First-principles data

At the r²SCAN level, the (301) surface of NpPd8 (I4/mmm) (remark: on (301), next to Pd) shows a DFT-r2SCAN reaction barrier for H$_2$S dissociation from the adsorbed molecular precursor of 0.13 eV and an E$_{FS}$(H$_2$S dissociation, adjacent fragments, r²SCAN) of -1.54 eV.